When Si replacing N in Cu(C₄H₄N₂)(SCN) (P2₁) (Wyckoff 2a, (x, y, z) = (0.23, 0.88, 0.29), μi fixed by the compound's decomposition products) is calculated with r2SCAN+rVV10 with HSE06 band edges, the formation energy in the -1 charge state with the Fermi level at the valence band maximum is 5.00 eV.
When a ZrSi/O-terminated diamond(111) stack is calculated with r2SCAN, the specific interface energy γi is -4.51 J/m2.
When AlZnMg (Imma) is calculated with r2SCAN, the ε′(633 nm) is -30 and the ε″(633 nm) is 23.
We ran r2SCAN+rVV10 on SrCs₆Cl₈ (R-3) and found that its effective mass of electrons is 0.50 m0.
When MnCd₂Tl₃Cl₉ (P-3m1) is calculated with r2SCAN+U+rVV10 shifted to the HSE06 gap, the refractive index in the long-wavelength limit is 1.95, the electronic contribution to the dielectric constant is 3.80, the optical constant n at 589 nm is 2.00, the long-wavelength Δn is 0.001, the birefringence at 589 nm is 0.001 and the reciprocal dispersive power is 27.
When La3YIn2 (Pmc21) is calculated with r2SCAN, the per-atom electron population of the occupied In(5s) states is 1.2, the indium 5s band centre (filled states only, Fermi level at zero) is -5.34 eV, the per-atom electron population of the occupied In(5p) states is 2.2 and the indium 5p band centre (filled states only, Fermi level at zero) is -1.35 eV.
When the (101) facet of KYSe₂O₆ (Pnma) (outermost layer O, subsurface 2 K, from the bulk band edges) is calculated with r2SCAN, the surface electron affinity is 1.0 eV.
We ran DD-RSH-CAM on N vacancy in Ca3BN3 (P4/mmm) (site 1c at 0.5 0.5 0) (remark: further charges may be stable) and found that its transition level ε(2+/+) measured from the VBM is 1.15 eV, its transition level ε(2+/+) measured down from the CBM is 0.61 eV and its transition level ε(+/0) measured down from the CBM is 0.02 eV.
We ran r2SCAN+U on spinel cobalt orthosilicate and found that its magnetization is 1.03 T.
We ran MACE-MPA-0+D3(BJ) (machine-learned potential) on ordered Mg₀.₅Cd₀.₂₅Zn₀.₂₅O (Pmmm) and found that its mean atomic volume is 11 A^3/atom.
We ran PBE0 on a lanthanum–oxygen divacancy in hexagonal lanthanum oxide (remark: v_La–v_O(-5) may not be converged) and found that its transition level ε(3-/5-) measured from the VBM is 5.68 eV.
When NpMg₂Na₃Se₆ (C2/m) is calculated with r2SCAN, the mh* along a is 3.1 m0, the b-axis hole effective mass is 6.3 m0 and the effective hole mass along the ab-plane normal is 44 m0.
When ZnRhZrHf (P4mm) is calculated with r2SCAN, the ωp is 4.06 eV, the rms Fermi velocity ⟨v_F²⟩^(1/2) is 4.46 ×10⁵ m/s, the ρ0 × λ is 14.0 ×10⁻¹⁶ Ω m², the lowest free-carrier plasma energy is 3.58 eV, the maximum Drude plasma frequency is 4.28 eV and the ρ0λ along the best axis is 13.2 ×10⁻¹⁶ Ω m².
We ran PBEsol on Ti3CoS6 (R-3) and found that its mean atomic volume is 16 A^3/atom.
We ran r2SCAN on Mg₃La₂N₄ (P-3m1) and found that its calculated band-gap energy is 0.1 eV.
When Ir₇Fe (Fm-3m) (5 GPa) is calculated with r2SCAN (remark: not the ground state; without LO-TO splitting), the highest optical phonon frequency at Γ is 220 cm^-1.
We ran B1WC on ReCaF₆ (R-3) (ε_[0001] = -0.8%, uniaxial) and found that its total magnetic moment per atom is 0.4 μ_B/atom.
We ran HSE06 on KMgCl₃·6H₂O (C2/c) and found that its calculated Eg (direct) is 6.76 eV and its calculated Eg (with SOC) is 6.75 eV.
We ran LAK on ordered Hf₀.₅Ti₀.₅Al (Cmmm) and found that its electronic DOS in a window of about ±0.4 eV centered on the Fermi energy is 0.719 states/eV per atom.
When NaAsS₂ (P2₁/c) (at 300 kelvin) is calculated with r2SCAN, the lattice thermal conductivity (κl) along [100] is 1.3 W/(m·K), the b-axis lattice thermal conductivity is 1.2 W/(m·K) and the c-axis phonon thermal conductivity kph is 3.4 W/(m·K).
We ran HSE06 on sodium octafluorotantalate (Na₃TaF₈) (C2/c) and found that its calculated band-gap energy is 7.2 eV.
We ran r2SCAN on Pd replacing Ni in nickel carbide (Ni₃C) (P6₃22) (substitution level 1/18) and found that its electronic DOS in a window of about ±0.4 eV centered on the Fermi energy is 0.631 states/eV per atom.
When HfNb₅ (C2/m) (ε_[100] = -1.5%, uniaxial) is calculated with PBEsol, the softest optical mode frequency at q = 0 (negative if unstable) is 93.72 cm^-1.
We ran HSE06 on ordered Ba₂CuAs₀.₅P₀.₅ (P2/m) (lattice parameters set to Ba₄Au₂AsP values) and found that its calculated minimum vertical band gap is 1.199 eV.
When Cu2ZrTe2S (C2/m) is calculated with r2SCAN, the B0 is 40 GPa.
When NiFe₂Mn (I4/mmm) is calculated with r2SCAN with spin–orbit coupling, the spin magnetisation is 0.52 T.
We ran r2SCAN+rVV10 shifted to the HSE06 gap on Cs3Pa2UAs6 (C2/m) and found that its refractive index in the long-wavelength limit is 3.10, its electronic contribution to the dielectric constant is 9.63, its optical constant n at 589 nm is 3.74, its long-wavelength Δn is 0.640, its birefringence at 589 nm is 0.771 and its direct optical absorption onset E_onset at 1 μm⁻¹ is 1.50 eV.
When NaP₂ (C2/m) is calculated with r2SCAN, the B0 is 37 GPa.
We ran PBEsol on NiTi (P31m) (-1% uniaxial strain along [0001]) and found that its average lateral strain is 0.395 %.
When TiAl(001) grown on rhombohedral InSe(0001), fit 2 is calculated with r2SCAN+rVV10, the closest atomic contact across the interface is 2.49 Å and the interface dipole barrier is -0.431 eV.
We ran r2SCAN+rVV10 with HSE06 band edges on a TaRuSb(110)/Cu₂O(110) stack and found that its barrier height for holes going from TaRuSb to Cu₂O is 1.17 eV and its barrier height for electrons going from Cu₂O to TaRuSb is 0.47 eV.
We ran PBEsol on Ru₃FeSc₂C₂P₂ (Cm) and found that its heat of formation is -0.7 eV/atom.